Calculated properties

Calculations on Mg$_{4}$PdGa$_{3}$ (P4/mmm) with r2SCAN meta-GGA yield a volume of 18 Å³ per atom.